DFT results

DFT (PBEsol) run on SrCd2Ge2 [No. 139] finished: density of states within about 0.2 eV of the Fermi level = 0.408 states/eV per atom
a learned potential, quasi-harmonic to first order, on a structure that the potential relaxed and DFT didn't run on HgSc2Se4 [No. 227] finished: mean linear thermal expansion at 300 K by a learned potential = 6.9 10⁻⁶/K, mean linear thermal expansion from 300 to 1000 K by a learned potential = 7.3 10⁻⁶/K, mean Grüneisen parameter at 300 K by a learned potential = 0.92, thermal pressure coefficient at 300 K by a learned potential = 1.44 MPa/K, thermal expansion along a at 300 K by a learned potential = 6.9 10⁻⁶/K, thermal expansion along b at 300 K by a learned potential = 6.9 10⁻⁶/K
r2SCAN meta-GGA run on ScMoC2 [No. 59], wavelength: 633, thickness: 10 finished: least plasma energy over polarisations = 1.52 eV, ratio of the second-greatest to the greatest of the three principal plasma energies = 0.91, reflectance at 633 nm = 43 %, plasmonic quality −ε1/ε2 at 633 nm = 0.00, lightness L* = 71, redness a* = 1
r2SCAN+rVV10 run on K3GaBr4 [No. 221] finished: volume = 33.6 Å³ per atom
AM05 run on TiO2(001) surface [No. 62], thickness t = 18.1 Å finished: surface electron affinity = 3.78 eV; vs measured: TiO2 (rutile, P42/mnm): surface electron affinity = 3.9 eV (approximate)
DFT (PBEsol) run on CdHg2Se3(11-20) surface [No. 156], thickness t = 6.5 Å finished: surface energy = 0.27 J/m²
r2SCAN meta-GGA run on TiNbO2 [R-3m] finished: spin polarisation of the current, negative for the minority spin = -15 %, lowest plasma frequency of any direction = 2.96 eV, highest plasma frequency of any direction = 3.41 eV, resistivity times mean free path = 17.4 10⁻¹⁶ Ω m², resistivity times mean free path, along the best axis = 14.6 10⁻¹⁶ Ω m², resistivity times mean free path, along the worst axis = 19.3 10⁻¹⁶ Ω m²
r2SCAN meta-GGA run on Mo2O5 [No. 141] finished: volume = 12.8 Å³ per atom
r2SCAN meta-GGA run on AlZrC2 [No. 166] finished: elastic Debye temperature = 587.7 K
LAK run on cubic perovskite KCaCl3 finished: computed smallest direct gap = 5.692 eV
GW (G0W0@PBEsol) run on SiGe [No. 156], at p = 1 GPa finished: computed smallest direct gap = 1.484 eV
DFT (PBEsol) run on ZnCd3Se4 [No. 8] finished: longitudinal speed of sound in a polycrystal = 3.710 km/s, transverse speed of sound in a polycrystal = 1.742 km/s, elastic Debye temperature = 195.4 K